DFT results

SrAuAl4 (Cmcm)
functional: r2SCAN
absorption of a small sphere in water (400 to 700 nm): 12 μm²/μm³
absorption of a small sphere in water (700 to 1350 nm): 4.6 μm²/μm³

Bi1 Cu2 Y2 (P4/mbm, tetragonal)
functional: r2SCAN
absorption of a small sphere in water (400 to 700 nm): 15 μm²/μm³
absorption of a small sphere in water (700 to 1350 nm): 4.8 μm²/μm³

Cu1 Pt5 Y6 (Immm, orthorhombic)
functional: r2SCAN
absorption of a small sphere in water (400 to 700 nm): 28 μm²/μm³
absorption of a small sphere in water (700 to 1350 nm): 8.3 μm²/μm³

Mo5 W3 (Im-3m, cubic)
functional: r2SCAN
absorption of a small sphere in water (400 to 700 nm): 9.3 μm²/μm³
absorption of a small sphere in water (700 to 1350 nm): 4.8 μm²/μm³

Ba1 Ge2 In1 (Pnma, orthorhombic)
functional: r2SCAN
absorption of a small sphere in water (400 to 700 nm): 13 μm²/μm³
absorption of a small sphere in water (700 to 1350 nm): 5.1 μm²/μm³

Ir2Ge3 (R-3c)
functional: r2SCAN
absorption of a small sphere in water (400 to 700 nm): 11 μm²/μm³
absorption of a small sphere in water (700 to 1350 nm): 6.2 μm²/μm³

Al3 Au2 Sc3 (P-62m, hexagonal)
functional: r2SCAN
absorption of a small sphere in water (400 to 700 nm): 19 μm²/μm³
absorption of a small sphere in water (700 to 1350 nm): 4.3 μm²/μm³

DyPdIn (P-62m)
functional: r2SCAN
absorption of a small sphere in water (400 to 700 nm): 17 μm²/μm³
absorption of a small sphere in water (700 to 1350 nm): 6.5 μm²/μm³